According to r²SCAN, cesium titanium telluride (CsTiTe$_2$) in C2/c has a unit-cell volume (16 atoms) of 685.0 Å³ and a volume per atom of 42.81 Å³. At the PBEsol level, yttrium scandium aluminum nitride (YScAl$_2$N$_4$) in I$\bar{4}$m2 shows a unit-cell volume of 173.7 Å³, a number of atoms in the cell of 16 and a volume per atom of 10.85 Å³. According to HSE06+D3, LaHBr$_2$ in P6$_3$/mmc has a unit-cell volume (Z = 2) of 207.8 Å³. At the r2SCAN+rVV10 level, LiCaAs in P-62m shows a unit-cell volume (9 atoms) of 185.8 Å³. At the PBEsol level, V5TaSiC3 in P3m1 shows a unit-cell volume (10 atoms) of 116.6 Å³. At the PBE level, yttrium scandium indium nitride (Y$_2$Sc$_2$InN$_5$) in R3m shows a unit-cell volume (hexagonal axes) of 393.0 Å³, a number of atoms in the cell of 30 and a volume per atom of 13.10 Å³. At the r2SCAN+rVV10 level, Ag2HfI2Cl4 in P2/c shows a unit-cell volume of 533.9 Å³ and a number of formula units Z of 2. At the r²SCAN level, Li$_5$S$_2$Cl in Imm2 shows a unit-cell volume (Z = 2) of 261.6 Å³. At the r²SCAN level, calcium zirconium oxide (CaZr$_4$O$_9$) in C2/m shows a unit-cell volume of 695.5 Å³ and a number of formula units Z of 4. According to HSE06, Ag$_3$Ti$_3$Hf$_3$HgMg$_2$ in Cmm2 has a unit-cell volume of 463.9 Å³ and a number of atoms in the cell of 24. At the MACE-MPA-0 (machine-learned potential) level, rock-salt CsH in Fm-3m shows a unit-cell volume (Z = 4) of 255.6 Å³. According to MS1, Ba$_5$P$_2$OSe in P4/mmm has a unit-cell volume (9 atoms) of 306.4 Å³ and a volume per atom of 34.04 Å³. According to PW91, wurtzite MgSe has a unit-cell volume of 110.1 Å³ and a number of formula units Z of 2. According to r2SCAN+rVV10, PdRb$_4$C$_{16}$Br$_6$ in Cm has a unit-cell volume of 2095 Å³ and a number of atoms in the cell of 108. According to PET-OMat-S (machine-learned potential), LiNbRhIn intermetallic in F$\bar{4}$3m has a unit-cell volume (16 atoms) of 256.6 Å³. At the TPSSh level, AlBP$_2$ in P$\bar{4}$m2 shows a unit-cell volume (Z = 1) of 63.45 Å³ and a volume per atom of 15.86 Å³.